Calculated properties

Ga$_2$FeTi$_2$ in I4$_1$/amd was studied in r2SCAN, where its average Fe spin magnetic moment within the atomic sphere equals 0.74 μ_B.